the tungsten diselenide/bismuth telluride vdW heterojunction was studied in HSE06 with r2SCAN's spin-orbit shift, where its calculated upper sheet's gap equals 1.72 eV.